{"compound": "monoclinic Ag2MgSiS4", "space_group": "Pc", "method": "r²SCAN+rVV10", "volume [Å³/atom]": 21.4}
{"compound": "TiSiC2", "space_group": "R3m", "method": "PBEsol", "formation energy [eV/atom]": -0.09}